F replacing Se in DyPSe₃S [P-1] (2i site at (0.07, 0.04, 0.73), under the growth conditions most favorable for the defect) was studied in r²SCAN+rVV10 with HSE06 band edges, where its ΔH_f (E_F = E_VBM + E_g/2) equals 1.38 eV.
N replacing Se in NaCl-type barium selenide (in the growth environment that most promotes this defect) was studied in r²SCAN+rVV10 with HSE06 band edges, where its ΔH_f (E_F = E_VBM + E_g/2) equals 1.81 eV.